Within r2SCAN, ordered Hf0.5Ti0.5Fe [Fm-3m, cubic] is found to have a unit cell volume (16 atoms) of 223.8 Å³ and a volume per atom of 13.99 Å³.
NbBiCa2O6 [Pmm2, orthorhombic] was studied in rVV10, where its volume of the unit cell (10 atoms) equals 168.3 Å³.
Within PET-MAD-S 1.6 (machine-learned potential), GaIn4AsSb4 [R3m, rhombohedral] is found to have a volume of the unit cell (hexagonal axes) of 972.9 Å³ and a number of formula units Z of 3.
Within r2SCAN+rVV10, Cd4BeS5 [I-4m2, tetragonal] is found to have a volume of the conventional unit cell of 451.4 Å³, a number of atoms in the cell of 20 and a volume per atom of 22.57 Å³.
Within r2SCAN+rVV10, scheelite gadolinium lithium fluoride is found to have a unit cell volume of 293.0 Å³ and a number of formula units Z of 4.
Within r2SCAN, rubidium difluoroiodate (RbIO2F2) [Pca21, orthorhombic] is found to have a volume of the conventional unit cell (Z = 4) of 454.8 Å³.
Within BEEF-vdW, In3Ho [Pm-3m, cubic] is found to have a volume of the conventional unit cell (Z = 1) of 104.7 Å³.
Ga3Rh4Ni [Pmmm, orthorhombic] was studied in r2SCAN, where its cell volume V equals 105.9 Å³, its number of formula units Z equals 1 and its volume per atom equals 13.24 Å³.
rock-salt titanium monocarbide [Fm-3m, cubic] was studied in LDA, where its unit-cell volume (Z = 4) equals 77.13 Å³.
Within r2SCAN, NiAl2 [I4/mmm] is found to have a unit cell volume (12 atoms) of 178.7 Å³.
Within PET-OMAD-S+D3(BJ) (machine-learned potential), ZnMgSSe [R3m, rhombohedral] is found to have a volume of the unit cell (hexagonal axes, 12 atoms) of 261.9 Å³.
Within LDA, BiAuCa2 [Fm-3m, cubic] is found to have a unit-cell volume (16 atoms) of 402.4 Å³.